Computed values

Crystal  Symmetry  Theory  Magnetic moment per formula unit [μB]
ScZrFeCo  #216  r2SCAN  0.00
full-Heusler Ni2MnSn  -  AM05  3.99